Computed values

Crystal; Symmetry; Method; Remark; Result
BaSrNiSbO₆; F4̄3m, no. 216; MACE-MPA-0 (machine-learned potential); -; "unit-cell volume 535.5 Å³; number of atoms in the cell 40; volume per atom 13.39 Å³"
NiCr2O4; I41/amd; PBE+U; -; "cell volume (28 atoms) 299.0 Å³; volume per atom 10.68 Å³"
VMo₂Si₃C₆; P3m1, no. 156; SCAN+rVV10; doubtful: the cell isn't fully relaxed; "cell volume 134.3 Å³; number of formula units Z 1"
InGa₃P₃As; R3m, no. 160; DFT (PBEsol); -; "cell volume V (hexagonal axes, 24 atoms) 527.9 Å³; volume per atom 21.99 Å³"